HgGe2Se2Te (space group Cm) by MACE-MPA-0 (machine-learned potential) → cell volume V (Z = 2) 308.0 Å³
ordered Ta0.5Nb0.5C (space group R-3m) by r²SCAN → cell volume V (hexagonal axes) 268.8 Å³, number of atoms in the cell 24
NbRu2CoAl2 (space group Pmma) by r²SCAN → cell volume V (12 atoms) 164.1 Å³
CaCoRuSi2 (space group P4/nmm) by r²SCAN → cell volume V (10 atoms) 159.9 Å³
La2ScInN (space group P4/mmm) by TM → cell volume V (5 atoms) 119.0 Å³
ScMo2B4 (space group Immm) by BEEF-vdW → cell volume V 140.8 Å³, number of atoms in the cell 14, volume per atom 10.06 Å³
PtSe2 (space group Pa-3) by LDA → cell volume V 228.3 Å³, number of formula units Z 4
PtAuAg2 (space group P-6m2) by SevenNet-0 (machine-learned potential) → cell volume V 68.87 Å³, number of formula units Z 1
Ni2AlO4 (space group Fd-3m) by PET-OMat-S (machine-learned potential) → cell volume V 550.5 Å³, number of formula units Z 8
Sc3Pt2 (space group R-3) by r²SCAN → cell volume V (hexagonal axes) 908.6 Å³, number of formula units Z 9
YScTaNbO8 (space group P2) by PBEsol → cell volume V (12 atoms) 143.6 Å³, volume per atom 11.96 Å³
Ag3TaSe2Te2 (space group Cmm2) by PET-MAD-S 1.6 (machine-learned potential) → cell volume V 511.2 Å³, number of atoms in the cell 16
HfCr3N2 (space group P4mm) by r²SCAN (remark: doubtful) → cell volume V 68.90 Å³, number of atoms in the cell 6
SrInN (space group P4/nmm) by PBEsol → cell volume V 121.6 Å³, number of atoms in the cell 6
LaPdAs (space group P6_3/mmc) by TM → cell volume V (6 atoms) 130.9 Å³, volume per atom 21.82 Å³
MgZnTe2 (space group P3m1) by PET-MAD-S 1.6 (machine-learned potential) → cell volume V 124.2 Å³, number of formula units Z 1
CoFe2Se4 (space group I-4) by r2SCAN+rVV10 → cell volume V 317.0 Å³, number of formula units Z 2
Ce3Co2Zn2 (space group C2/m) by SOGGA → cell volume V 262.5 Å³, number of formula units Z 2
Zn3P2S8 (space group P-4n2) by r²SCAN → cell volume V 558.2 Å³, number of formula units Z 2
Y8SiTe4Se3 (space group R-3m) by r2SCAN+rVV10 → cell volume V (hexagonal axes) 1272 Å³, number of formula units Z 3, volume per atom 26.51 Å³
Ti4Co7Ge6 (space group Im-3m) by PBEsol → cell volume V 431.0 Å³, number of atoms in the cell 34
CaRh6Be3B (space group P-6m2) by PBE → cell volume V 140.2 Å³, number of atoms in the cell 11
Nb3Mo5 (space group Cmmm) by PBEsol → cell volume V 257.0 Å³, number of formula units Z 2
TiSiC2 (space group P3m1) by LDA → cell volume V 91.48 Å³, number of atoms in the cell 8